Calculated properties

## CuHgMn2O6 [P1, triclinic]
r2SCAN+U results
mean atomic volume: 10.7 Å^3/atom

## Sr4BeCdP2As2 [Pm, monoclinic]
MACE-MPA-0 (machine-learned potential) results
mean atomic volume: 28.6 Å^3/atom

## WCrMn [Imma, orthorhombic]
DFT (r2SCAN) results
mean atomic volume: 12.9 Å^3/atom

## TiWRh6 [P-6m2, hexagonal]
DFT (r2SCAN) results
mean atomic volume: 14.0 Å^3/atom

## ScSbO4 [Cmmm, orthorhombic], +0.8% uniaxial strain parallel to [010]
DFT (r2SCAN) results
mean atomic volume: 12.0 Å^3/atom

## SrSnF6 [P312, trigonal]
PET-MAD-S 1.6 (machine-learned potential) results
mean atomic volume: 17.1 Å^3/atom

## Si2SnGe [P-4m2], 1 + 1 superlattice
vdW-DF-C09 results
mean atomic volume: 24.7 Å^3/atom

## YScNbN3 [P3m1, trigonal]
DFT (r2SCAN) results
mean atomic volume: 12.0 Å^3/atom

## Au3TaSSe3 [R3m]
DFT (r2SCAN) results
mean atomic volume: 27.5 Å^3/atom

## SrCdSi [P6_3/mmc, hexagonal]
DFT (r2SCAN) results
mean atomic volume: 26.5 Å^3/atom

## Cs6Mn3Cl14 [P3, trigonal]
r2SCANh results
mean atomic volume: 37.8 Å^3/atom

## Ni2PdSb [Pmmn, orthorhombic]
DFT (r2SCAN) results
mean atomic volume: 13.8 Å^3/atom